Formula & Space group & Case & Method & Remark & Result \\
\hline
InSbS & C2/m & point defect Se$_{\mathrm{S}}$, growth conditions most conducive to defect formation & r2SCAN+rVV10 with HSE06 band edges & - & formation energy in the 0 charge state with the Fermi level at the valence band maximum -0.08 eV; formation energy in the -1 charge state with the Fermi level at the valence band maximum 1.48 eV; formation energy in the -2 charge state with the Fermi level at the valence band maximum 2.77 eV \\
Cd$_{4}$BeS$_{5}$ & I$\bar{4}$ & substitutional vanadium on the cadmium site, growth conditions most conducive to defect formation & r2SCAN with HSE06 band edges & - & formation energy in the +3 charge state with the Fermi level at the valence band maximum -0.80 eV; formation energy in the +2 charge state with the Fermi level at the valence band maximum -0.91 eV; formation energy in the +1 charge state with the Fermi level at the valence band maximum -0.69 eV; formation energy in the 0 charge state with the Fermi level at the valence band maximum 1.20 eV; formation energy in the -1 charge state with the Fermi level at the valence band maximum 4.65 eV \\
tetragonal SrZrO$_{3}$ & - & point defect V$_{\mathrm{O}}$, 4a position (0, 0, 0.25), optimal growth conditions for forming this defect & r2SCAN with HSE06 band edges & further charges may be stable; The perfect crystal gains by a distortion that a defect or a carrier set off in another calculation, so it is probably unstable at 0 K, and these numbers are for the undistorted form & formation energy in the +2 charge state with the Fermi level at the valence band maximum -6.95 eV; formation energy in the +1 charge state with the Fermi level at the valence band maximum -3.27 eV; formation energy in the 0 charge state with the Fermi level at the valence band maximum 1.04 eV \\
10H-ZnS & - & point defect P$_{\mathrm{S}}$, 2b site (1/3, 2/3, 0.88), under the growth conditions most favorable for the defect & r2SCAN with HSE06 band edges & - & formation energy in the +1 charge state with the Fermi level at the valence band maximum 0.99 eV; formation energy in the 0 charge state with the Fermi level at the valence band maximum 1.19 eV; formation energy in the -1 charge state with the Fermi level at the valence band maximum 2.33 eV \\